First-principles data

At the r2SCAN level, AlSiCN (Pmc2<sub>1</sub>) shows a volume of the unit cell (16 atoms) of 166.1 Å³.
At the LAK level, MoSiC<sub>2</sub> (P-4m2) shows a volume of the unit cell (4 atoms) of 47.85 Å³.
According to PET-MAD-S 1.6 (machine-learned potential), Al<sub>4</sub>N<sub>2</sub>PSb (Amm2) (remark: doubtful: it relaxed to a cell whose proportions differ from the given one's by over 8%) has a volume of the unit cell (16 atoms) of 256.5 Å³.
According to r2SCAN, cubic barium bismuthate (Fm-3m) has a volume of the unit cell (Z = 8) of 670.3 Å³.
According to r2SCAN+U, Na2NpGeO6 (P42/m) has a volume of the unit cell (Z = 2) of 276.0 Å³.
According to MACE-MPA-0 (machine-learned potential), In<sub>3</sub>Ga<sub>3</sub>As<sub>5</sub>P (Cm) has a volume of the unit cell (Z = 2) of 630.2 Å³.
At the AM05 level, Li<sub>9</sub>Sb<sub>2</sub>As (Cmcm) shows a volume of the unit cell of 882.9 Å³ and a number of atoms in the cell of 48.
At the PBE level, Sc<sub>4</sub>Al<sub>3</sub>Cu (Im-3m) shows a volume of the unit cell of 304.8 Å³, a number of formula units Z of 2 and a volume per atom of 19.05 Å³.
At the GFN1-xTB (tight binding) level, HfZrTi<sub>6</sub>N<sub>8</sub> (Fmmm) shows a volume of the unit cell of 600.3 Å³, a number of formula units Z of 4 and a volume per atom of 9.379 Å³.
According to r2SCAN+D3(BJ)-ATM, Ag<sub>2</sub>SeI<sub>4</sub> (I4/m) has a volume of the unit cell (Z = 2) of 479.2 Å³ and a volume per atom of 34.23 Å³.
According to rev-vdW-DF2, SnPb2Sb2Te6 (R3m) has a volume of the unit cell (hexagonal axes, 33 atoms) of 1113 Å³.
According to PBEsol, GdB2 (P6/mmm) has a volume of the unit cell (3 atoms) of 36.07 Å³.
According to r2SCAN, Y<sub>2</sub>Fe<sub>2</sub>Ga (Immm) has a volume of the unit cell of 197.2 Å³, a number of formula units Z of 2 and a volume per atom of 19.72 Å³.
According to r2SCAN+rVV10, Cu4TiS4 (I-42m) has a volume of the unit cell of 305.1 Å³ and a number of atoms in the cell of 18.
According to PBE+U, Zr<sub>2</sub>Ni<sub>3</sub>O<sub>8</sub> (C2/c) has a volume of the unit cell of 574.1 Å³ and a number of formula units Z of 4.
At the r2SCAN level, Ba<sub>3</sub>Au<sub>2</sub> (P4/mbm) shows a volume of the unit cell (10 atoms) of 370.7 Å³.
At the PBEsol level, Co<sub>21</sub>Si<sub>2</sub>C<sub>6</sub> (Fm-3m) shows a volume of the unit cell of 1043 Å³ and a number of atoms in the cell of 116.
At the r2SCAN level, Th<sub>3</sub>Zr<sub>2</sub>Pt<sub>5</sub>Sn<sub>5</sub> (C2) shows a volume of the unit cell (30 atoms) of 731.1 Å³ and a volume per atom of 24.37 Å³.
According to r2SCAN, Na3In(PO4)2 (C2/m) has a volume of the unit cell (Z = 2) of 331.5 Å³.
According to r2SCAN, Co<sub>4</sub>ZnGaN<sub>2</sub> (P-6m2) has a volume of the unit cell (Z = 1) of 80.31 Å³.
According to PET-MAD-S 1.6+D3(BJ) (machine-learned potential), SnGeTeS<sub>3</sub> (P1) has a volume of the unit cell of 167.1 Å³ and a number of formula units Z of 1.
At the SG4 level, B19 TiPt (Pmma) shows a volume of the unit cell of 60.37 Å³ and a number of atoms in the cell of 4.
At the r2SCAN level, MnCoAl<sub>5</sub> (Cmcm) shows a volume of the unit cell of 785.7 Å³, a number of formula units Z of 8 and a volume per atom of 14.03 Å³.
At the r2SCAN level, Mg<sub>4</sub>In<sub>2</sub>N (I4<sub>1</sub>/amd) shows a volume of the unit cell (Z = 4) of 508.2 Å³.
According to PBE, antiperovskite Sc<sub>3</sub>TlC has a volume of the unit cell of 94.35 Å³ and a number of atoms in the cell of 5.
According to PBEsol, ScS<sub>2</sub> (P2<sub>1</sub>/c) has a volume of the unit cell of 201.4 Å³ and a number of atoms in the cell of 12.
According to HSE06, Ga2Te5 (I4/m) has a volume of the unit cell (14 atoms) of 454.3 Å³ and a volume per atom of 32.45 Å³.
According to PBEsol, SiSn (P63/mmc) has a volume of the unit cell (4 atoms) of 87.45 Å³.
According to r2SCAN, Ti<sub>3</sub>Nb<sub>2</sub>Pd (P4/mmm) has a volume of the unit cell (Z = 1) of 101.0 Å³.
According to r2SCAN, SrZrF6 (R-3) has a volume of the unit cell (hexagonal axes) of 520.1 Å³ and a number of formula units Z of 3.
According to rigid-ion Morse (force field), Zr<sub>2</sub>GeSiO<sub>8</sub> (I-4) has a volume of the unit cell of 245.9 Å³ and a number of formula units Z of 2.
At the r2SCAN level, K<sub>6</sub>AsBi (P-6m2) shows a volume of the unit cell (8 atoms) of 330.1 Å³.